Within DFT-r2SCAN, YRh₃B₂ (P6/mmm, no. 191) is found to have a density of 8.86 g/cm3, an E_compound − E_competing phases of 1 meV per atom, a cohesive energy of 6.23 eV/atom and a density of states at the Fermi energy of 0.36 per eV per atom.
Within DFT-r2SCAN, Zn₄SeS₃Cl₄ (P1, no. 1) (remark: doubtful) is found to have a hole effective mass mh* harmonically averaged over directions of 1.454 m_0.
Sr₄InGa₃ (Pmm2, no. 25) was studied in DFT-r2SCAN, where its optical absorption per unit volume of a small spherical particle in water between 400 and 700 nm equals 24 μm²/μm³ and its optical absorption per unit volume of a small spherical particle in water between 700 and 1350 nm equals 8.3 μm²/μm³.
MgSiF6 (R-3) was studied in DFT-r2SCAN, where its compression modulus equals 32 GPa.